Simulation summary

With r²SCAN+rVV10, we obtain for rhombohedral KYPo2 in No. 166 a distance to the next valence band of 0.00 eV.
Calculations on C14H16N2O4 in Pc with r²SCAN+rVV10 yield a distance to the next valence band of 0.00 eV.